Simulation summary

With MACE-MPA-0 (machine-learned potential), we obtain for MgPb3SnSe5 in R3m a conventional cell volume (hexagonal axes, 30 atoms) of 833.1 Å³.